Computed values

r2SCAN+rVV10 run on RbNaB2Cl8 (R-3m) finished: mean Bader charge (Rb) = 0.91 e, mean Bader charge (Na) = 0.91 e, mean Bader charge (B) = 2.05 e, mean Bader charge (Cl) = -0.74 e
r²SCAN run on MoN2 (P-6m2), at 300 K finished: frequency below which heat is carried in 100 nm grains (50%) = 208 cm-1, frequency below which heat is carried in 100 nm grains (90%) = 308 cm-1
HSE06 + SOC run on LiAgV2O4F4 (P2/c), holes (remark: The holes are so heavy that they may hop rather than move in bands, which the calculation assumes) finished: Seebeck coefficient at 900 K (doping 1e+18 per cm³) = 912 μV/K, Seebeck coefficient at 900 K (doping 1e+19 per cm³) = 713 μV/K, Seebeck coefficient at 900 K (doping 1e+20 per cm³) = 515 μV/K, Seebeck coefficient at 900 K (doping 1e+21 per cm³) = 317 μV/K
r2SCAN with HSE06 band edges run on Sr2GaTaO6 (I4/m), La-for-Sr substitution (remark: further charges may be stable) finished: unpaired electrons (charge +1) = 0.00, unpaired electrons (charge 0) = 1
r2SCAN and HSE06 run on La15GdO24 (C2) finished: elastic constant (C46) = -0.2 GPa
r2SCAN+rVV10 shifted to the HSE06 gap run on C24H32N6O2S4 (P-1) finished: calculated onset above band gap = 0.01 eV, onset of direct absorption at 10 per μm = 2.73 eV, direct absorption at 589 nm = 0.00 per μm, efficiency of an ideal solar cell 0.5 μm thick by direct absorption = 7.8 %
WC run on MgSn2S3 (P-3m1) (remark: doubtful: it includes the strain energy of another functional's geometry) finished: energy of formation = -0.76 eV per atom
r²SCAN run on scheelite-type CaMoO4, biaxial ε_∥ = -1%, (001) plane finished: lowest optical phonon at the zone centre (negative if imaginary) = 108.8 cm⁻¹, mean electronic relative permittivity = 3.775, long-wavelength refractive index (mean over directions) = 1.943, birefringence (extraordinary less ordinary index) = 0.007 [measured: unstrained CaMoO4 (powellite, I41/a): refractive index = 1.97 (at 589 nm, anisotropic crystal), size of the birefringence = 0.011 (at 589 nm)]
r²SCAN run on Mg2Ir5SnB2 (P4/mbm) finished: calculated band gap = 0.00 eV
r²SCAN run on MgIr3Ga2 (P4/mmm) finished: bulk modulus = 209 GPa
HSE06 run on diamond cubic Si (Fd-3m), complex formed by a substitutional As impurity and a vacancy finished: transition level above valence band (+1/0) = 0.18 eV, transition level below conduction band (+1/0) = 0.97 eV, transition level above valence band (0/-1) = 0.79 eV, transition level below conduction band (0/-1) = 0.35 eV
r2SCAN+rVV10 shifted to the HSE06 gap run on PbOsBr6 (C2/c) finished: calculated onset above band gap = 0.06 eV, onset of direct absorption at 10 per μm = 1.68 eV, direct absorption at 589 nm = 8.7 per μm, efficiency of an ideal solar cell 0.5 μm thick by direct absorption = 27.6 %